First-principles data

Task: estimate the r2SCAN+rVV10 shifted to the HSE06 gap result for Er3K4Te8Tm (R-3m).
Answer: refractive index at 589 nm (across c) 2.87 and refractive index at 589 nm (along c) 2.57

Q: What does r2SCAN+rVV10 shifted to the HSE06 gap give for CaBi2S4 (Pnma)?
A: The refractive index at 589 nm (along a) is 3.43, the refractive index at 589 nm (along b) is 3.41 and the refractive index at 589 nm (along c) is 3.41.

Q: What does r2SCAN shifted to the HSE06 gap give for NaCdZr2F11 (C2/m)?
A: The refractive index at 589 nm (along c) is 1.46, the refractive index at 589 nm (along b) is 1.48 and the refractive index at 589 nm (perpendicular to the bc plane) is 1.49.

Q: What does r2SCAN+rVV10 shifted to the HSE06 gap give for Cs2KSb (P63/mmc)?
A: The refractive index at 589 nm (across c) is 2.33 and the refractive index at 589 nm (along c) is 3.03.

Q: What does r2SCAN shifted to the HSE06 gap give for fingerite (Cu11O26V6)?
A: The refractive index at 589 nm (at 32° from b) is 2.30, the refractive index at 589 nm (at 55° from c) is 2.39 and the refractive index at 589 nm (at 37° from c) is 2.45.

Q: What does r2SCAN+U shifted to the HSE06 gap give for γ-MnO2 (C2/m)?
A: The refractive index at 589 nm (nearly perpendicular to the ab plane) is 2.70, the refractive index at 589 nm (at 4° from a) is 2.91 and the refractive index at 589 nm (along b) is 2.95.
As measured, MnO2 (phase not stated) has a refractive index of 2.4.

Q: What does r2SCAN shifted to the HSE06 gap give for O6Rh2U (P42/mnm)?
A: The refractive index at 589 nm (across c) is 3.14 and the refractive index at 589 nm (along c) is 3.13.

Task: estimate the r2SCAN+rVV10 shifted to the HSE06 gap result for FrLi2P (Pmmn).
Answer: refractive index at 589 nm (along a) 2.65, refractive index at 589 nm (along b) 2.85 and refractive index at 589 nm (along c) 3.21

Task: estimate the r2SCAN+rVV10 shifted to the HSE06 gap result for ordered Cs0.5Rb0.5BBr4 (P-3).
Answer: refractive index at 589 nm (across c) 1.78 and refractive index at 589 nm (along c) 1.77

Task: estimate the r2SCAN+rVV10 shifted to the HSE06 gap result for C11H17CdCl2N3 (P-1).
Answer: refractive index at 589 nm (at 39° from c) 1.62, refractive index at 589 nm (at 12° from a) 1.77 and refractive index at 589 nm (at 32° from b) 1.89

Q: What does r2SCAN+rVV10 shifted to the HSE06 gap give for MnPSe3 (C2/m)?
A: The refractive index at 589 nm (perpendicular to the ab plane) is 2.55, the refractive index at 589 nm (along b) is 3.13 and the refractive index at 589 nm (along a) is 3.14.

Task: estimate the r2SCAN+rVV10 shifted to the HSE06 gap result for (NH4)4Rh(NO3)Cl6 (R32).
Answer: refractive index at 589 nm (across c) 1.85 and refractive index at 589 nm (along c) 1.79